Calculated properties

We ran r2SCAN on wolframite-type InVO<sub>4</sub> (space group P2/c) (under an applied pressure of 3 GPa) and found that its min. optical phonon freq. at Γ (imag. as negative) is 86.31 cm^-1, its average high-frequency dielectric constant is 6.127 and its mean long-wavelength refractive index is 2.475.

We ran r2SCAN on Pb<sub>2</sub>TiO(SeO<sub>3</sub>)<sub>2</sub>ClF (space group P2<sub>1</sub>) and found that its static ε<sub>r</sub> is 29.3.

We ran r2SCAN on LaPd<sub>5</sub>Au<sub>2</sub> (space group I4/mmm) and found that its ρλ along the worst axis is 24.3 ×10⁻¹⁶ Ω m².

When SrZn<sub>5</sub> (space group P6/mmm) (using the SrPt<sub>5</sub> cell parameters) is calculated with HSE06, the min. optical phonon freq. at Γ (imag. as negative) is 88.70 cm^-1.

We ran r2SCAN+rVV10 on Ba2LaTe3 (space group P-3m1) and found that its Fermi-level DOS including spin-orbit effects is 0.35 per eV per atom.

When C<sub>12</sub>H<sub>8</sub>F<sub>2</sub>N<sub>2</sub> (space group P2<sub>1</sub>/c) is calculated with r2SCAN+rVV10, the electron effective mass along b is 2.3 m_e.

We ran r2SCAN on recoil-free γ-ray resonance absorption by iridium-193 in U<sub>2</sub>Ir<sub>2</sub>In (space group P4/mbm) and found that its isomeric shift of iridium referred to Ir metal is 2.52 mm/s.

We ran r2SCAN on La<sub>2</sub>RhGa (space group P2<sub>1</sub>/m) (remark: metallic, and in good metals electrons carry most of the heat) and found that its Pugh ratio (K/G) is 4.01, its longitudinal sound velocity v<sub>L</sub> is 3.20 km s⁻¹, its transverse elastic wave velocity v<sub>t</sub> is 1.39 km s⁻¹, its Debye sound velocity v<sub>D</sub> is 1.57 km s⁻¹, its T<sub>Debye</sub> is 157 K and its κ<sub>L</sub>,min is 0.38 W/mK.

We ran rVV10 on LaSc<sub>2</sub>F<sub>3</sub>At<sub>6</sub> (space group Cm) and found that its min. optical phonon freq. at Γ (imag. as negative) is 44.18 cm^-1.

When In3AlBi4 (space group P-43m) is calculated with r2SCAN, the ΔH<sub>f</sub> is -0.06 eV/atom.

When Ba<sub>2</sub>DyWO<sub>6</sub> (space group C2/m) is calculated with r2SCAN+U (remark: 4f levels left out), the energy above hull (E<sub>hull</sub>) is 0.0 meV atom⁻¹, the calculated density is 7.97 g/cm³ and the total magnetic moment μ<sub>tot</sub> excluding 4f electrons is 0.00 μB per formula unit.

We ran r2SCAN on the (011) AgZn<sub>6</sub>Ga<sub>6</sub> surface (space group Immm) (remark: perhaps lowered by a distortion) and found that its specific surface energy is 0.44 J m-2.

We ran r2SCAN+rVV10 with HSE06 band edges on the Pnnm In<sub>4</sub>Se<sub>3</sub> (010)/Pbam PbZrO<sub>3</sub> (100) heterojunction and found that its valence-band edge of the film above that of the substrate is 2.77 eV and its conduction-band edge of the film above that of the substrate is -0.136 eV.

When Y<sub>5</sub>Ga<sub>6</sub> (space group Cmmm) is calculated with r2SCAN, the Y 4d contribution to N(E<sub>F</sub>) in states per eV per Y atom is 0.76, the Ga 4s contribution to N(E<sub>F</sub>) in states per eV per Ga atom is 0.008 and the Ga 4p contribution to N(E<sub>F</sub>) in states per eV per Ga atom is 0.22.

When an O vacancy neighboring an Al substitutional on Zr in ordered Hf<sub>0.5</sub>Zr<sub>0.5</sub>O<sub>2</sub> (space group Pc) (compositionally ordered alloy) is calculated with PBE0, the (2+/+) defect level above the top of the valence band is 1.08 eV, the (+/0) defect level above the top of the valence band is 4.49 eV, the (0/-) defect level above the top of the valence band is 4.74 eV and the (-/3-) defect level above the top of the valence band is 5.94 eV.

When Cs<sub>2</sub>CuVTe<sub>4</sub> (space group Fddd) is calculated with HSE06, the calculated band gap E<sub>g</sub> is 1.11 eV.

When Hf<sub>2</sub>Mn<sub>3</sub>Ga (space group R-3m) ((0001) biaxial strain, ε<sub>∥</sub> = +1%, ε<sub>⊥</sub> = 0) is calculated with PBEsol, the min. optical phonon freq. at Γ (imag. as negative) is 99.68 cm^-1.

We ran r2SCAN with HSE06 band edges on a native O interstitial in BaNbSbO<sub>6</sub> (space group P-31c) (in the growth limit that most favours this defect) and found that its formation energy at the VBM for charge state +1 is 0.78 eV, its formation energy at the VBM for charge state 0 is 1.77 eV, its formation energy at the VBM for charge state -1 is 5.00 eV and its formation energy at the VBM for charge state -2 is 7.97 eV.

We ran LDA on CaTe (space group P6<sub>3</sub>/mmc) (under a pressure of 1.5 GPa, initially wurtzite-type) (remark: doubtful: it includes the strain energy of another functional's geometry) and found that its relative enthalpy ΔH (vs. NiAs-type) is 193.0 meV atom⁻¹.

When KLaTi<sub>2</sub>O<sub>6</sub> (space group C2/m) (uniaxially strained by +2% along [010]) is calculated with r2SCAN, the min. optical phonon freq. at Γ (imag. as negative) is 24.83 cm^-1, the average high-frequency dielectric constant is 3.478 and the mean long-wavelength refractive index is 1.865.

We ran MACE-MPA-0 (machine-learned potential) on NiCu<sub>4</sub>Al<sub>2</sub> (space group I4mm) (remark: without LO-TO splitting) and found that its highest optical phonon frequency at Γ is 332 cm^-1.

When La<sub>2</sub>MnO<sub>2</sub>Se<sub>2</sub> (space group P-4m2) is calculated with r2SCAN, the average manganese spin moment with its induced spin polarisation included is 5 Bohr magnetons.

We ran r2SCAN+rVV10 with HSE06 band edges on an Al substitutional on Mg in ordered Mg<sub>0.5</sub>Hg<sub>0.5</sub>SnAs<sub>2</sub> (space group I-4) (remark: further charges may be stable) and found that its (+/0) defect level above the top of the valence band is 0.45 eV and its (+/0) defect level below the bottom of the conduction band is 0.00 eV.

When positive charge carriers (holes) in SrO<sub>2</sub> (space group Pnma) is calculated with r2SCAN + SOC, the thermopower S with 1e+18 carriers/cm³ at 900 K is 850 μV K⁻¹, the thermopower S with 1e+19 carriers/cm³ at 900 K is 651 μV K⁻¹, the thermopower S with 1e+20 carriers/cm³ at 900 K is 453 μV K⁻¹ and the thermopower S with 1e+21 carriers/cm³ at 900 K is 258 μV K⁻¹.